DFT results

r2SCAN+rVV10 with HSE06 band edges run on CdTe(110) [F-43m]/InSb(110) [F-43m] interface finished: valence-band edge of CdTe above that of InSb = -0.737 eV, conduction-band edge of CdTe above that of InSb = 0.466 eV; vs experiment: the interface of InSb with CdTe: valence band offset = 0.87 eV (InSb's edge is the higher)
r2SCAN+rVV10 with HSE06 band edges run on P63/mmc BN(0001) on I-42m Cu2CdSnTe4(001) finished: valence-band edge of BN above that of Cu2CdSnTe4 = -1.72 eV, conduction-band edge of BN above that of Cu2CdSnTe4 = 3.28 eV
r2SCAN+rVV10 with HSE06 band edges run on Fm-3m BaTe(100) on R-3m RbErO2(0001) (remark: 4f levels left out) finished: valence-band edge of BaTe above that of RbErO2 = -1.24 eV, conduction-band edge of BaTe above that of RbErO2 = -4.29 eV
r2SCAN+rVV10 with HSE06 band edges run on ZnSe(110) [F-43m]/ScVO4(101) [I4_1/amd] interface finished: valence-band edge of ZnSe above that of ScVO4 = 2.50 eV, conduction-band edge of ZnSe above that of ScVO4 = 0.703 eV
r2SCAN+rVV10 with HSE06 band edges run on SnO2(101) [P4_2/mnm]/AgCoO2(0001) [P6_3/mmc] interface finished: valence-band edge of SnO2 above that of AgCoO2 = -1.52 eV, conduction-band edge of SnO2 above that of AgCoO2 = -1.46 eV
r2SCAN+rVV10 with HSE06 band edges run on Zr3GeO8(001) [I-42m]/Ba2HfS4(001) [I4/mmm] interface finished: valence-band edge of Zr3GeO8 above that of Ba2HfS4 = -2.31 eV, conduction-band edge of Zr3GeO8 above that of Ba2HfS4 = 1.78 eV
r2SCAN+rVV10 with HSE06 band edges run on Cu2CdSnS4(001) [I-42m]/La2Si2O7(001) [P2_1/c] interface finished: valence-band edge of Cu2CdSnS4 above that of La2Si2O7 = 2.34 eV, conduction-band edge of Cu2CdSnS4 above that of La2Si2O7 = -3.54 eV
r2SCAN+rVV10 with HSE06 band edges run on NiBr2(0001) [R-3m]/Cs2ZrCl6(111) [Fm-3m] interface finished: valence-band edge of NiBr2 above that of Cs2ZrCl6 = 0.543 eV, conduction-band edge of NiBr2 above that of Cs2ZrCl6 = -1.10 eV
r2SCAN+rVV10 with HSE06 band edges run on SrCaSn(001) [Pnma]/FeAs2(010) [Pnnm] interface finished: valence-band edge of SrCaSn above that of FeAs2 = 0.63 eV, conduction-band edge of SrCaSn above that of FeAs2 = -0.08 eV
r2SCAN+rVV10 with HSE06 band edges run on Fd-3m MgAl2O4(111) on P63/mmc WS2(0001) finished: valence-band edge of MgAl2O4 above that of WS2 = -0.38 eV, conduction-band edge of MgAl2O4 above that of WS2 = 5.38 eV
r2SCAN+rVV10 with HSE06 band edges run on Ga2O3(01-12) [R-3c]/MgS(100) [Fm-3m] interface finished: valence-band edge of Ga2O3 above that of MgS = -1.34 eV, conduction-band edge of Ga2O3 above that of MgS = -0.542 eV
r2SCAN+rVV10 with HSE06 band edges run on Te(10-10) [P3_121]/MoSe2(0001) [P6_3/mmc] interface, coincidence cell 2 finished: valence-band edge of Te above that of MoSe2 = 0.809 eV, conduction-band edge of Te above that of MoSe2 = -0.181 eV
r2SCAN+rVV10 with HSE06 band edges run on ZnSe(111)A [F-43m]/Bi2Se3(0001) [R-3m] interface finished: valence-band edge of ZnSe above that of Bi2Se3 = 0.67 eV
r2SCAN+rVV10 with HSE06 band edges run on Pnma YF3(010) on Pa-3 ZnSe2(110) finished: valence-band edge of YF3 above that of ZnSe2 = -4.96 eV, conduction-band edge of YF3 above that of ZnSe2 = 3.70 eV
r2SCAN+rVV10 with HSE06 band edges run on InGaAs2(001) [P-4m2] [zincblende (100)]/MgSiAs2(001) [I-42d] interface, coincidence cell 2 (remark: not checked against measurements) finished: valence-band edge of InGaAs2 above that of MgSiAs2 = 0.50 eV, conduction-band edge of InGaAs2 above that of MgSiAs2 = -0.70 eV
r2SCAN+rVV10 with HSE06 band edges run on LiAlSi(110) [F-43m]/Cu2O(110) [Pn-3m] interface finished: valence-band edge of LiAlSi above that of Cu2O = 0.750 eV, conduction-band edge of LiAlSi above that of Cu2O = -0.739 eV
r2SCAN+rVV10 with HSE06 band edges run on InN(11-20) [P6_3mc]/BeTe(110) [F-43m] interface finished: valence-band edge of InN above that of BeTe = -0.42 eV, conduction-band edge of InN above that of BeTe = -2.12 eV
r2SCAN+rVV10 with HSE06 band edges run on MgAl2Se4(0001) [R-3m]/GeSb2Te4(0001) [R-3m] interface finished: valence-band edge of MgAl2Se4 above that of GeSb2Te4 = -0.637 eV, conduction-band edge of MgAl2Se4 above that of GeSb2Te4 = 1.09 eV
r2SCAN+rVV10 with HSE06 band edges run on HfO2(100) [Pca2_1]/Fe2O3(10-11) [R-3c] interface finished: valence-band edge of HfO2 above that of Fe2O3 = -0.66 eV, conduction-band edge of HfO2 above that of Fe2O3 = 1.93 eV
r2SCAN+rVV10 with dielectric-dependent hybrid r2SCAN band edges run on ZnGeP2(110) [I-42d]/CuAlS2(110) [I-42d] interface (remark: not checked against measurements) finished: valence-band edge of ZnGeP2 above that of CuAlS2 = 0.82 eV, conduction-band edge of ZnGeP2 above that of CuAlS2 = -0.74 eV
r2SCAN+rVV10 with HSE06 band edges run on BaCO3(101) [Pnma]/Bi4Ge3O12(100) [I-43d] interface finished: valence-band edge of BaCO3 above that of Bi4Ge3O12 = 0.35 eV
r2SCAN+rVV10 with HSE06 band edges run on R-3c Al2O3(01-12) on R-3c InBO3(10-11) finished: valence-band edge of Al2O3 above that of InBO3 = -0.248 eV, conduction-band edge of Al2O3 above that of InBO3 = 3.19 eV
r2SCAN+rVV10 with HSE06 band edges run on MgBr2(0001) [P-3m1]/CdZnTe2(100) [P-4m2] [zincblende (110)] interface finished: valence-band edge of MgBr2 above that of CdZnTe2 = -2.59 eV, conduction-band edge of MgBr2 above that of CdZnTe2 = 1.34 eV
r2SCAN+rVV10 with HSE06 band edges run on MgTiO3(01-12) [R-3]/Sr3P2O8(01-12) [R-3m] interface finished: valence-band edge of MgTiO3 above that of Sr3P2O8 = 0.400 eV, conduction-band edge of MgTiO3 above that of Sr3P2O8 = -1.87 eV